Calculated properties

formula  symmetry  method  formation energy per atom [eV/atom]
GaAl2BSb4  Pm  PET-OMAD-S (machine-learned potential)  0.1
Co3Ga  Fm-3m  r2SCAN meta-GGA  -0.1
Ca6Ag2In  Immm  r2SCAN meta-GGA  -0.3
Rh2SnGe  P21/c  r2SCAN meta-GGA  -0.6
La2Ru2Cu  Immm  r2SCAN meta-GGA  -0.2
Ag2Au8Zn3  Cmmm  r2SCAN meta-GGA  -0.1
PbMg2Zn7SnTeO16  C2221  r2SCAN meta-GGA  -1.7
AuZnAl  Fddd  r2SCAN meta-GGA  -0.3